DFT results

According to PET-OMat-S (machine-learned potential), CoFe2Si (C2/m) has a unit cell volume (Z = 2) of 89.46 Å³. At the DFT (PBEsol) level, Ti3Co2Ir3 (P-62m) shows a unit cell volume (8 atoms) of 107.6 Å³.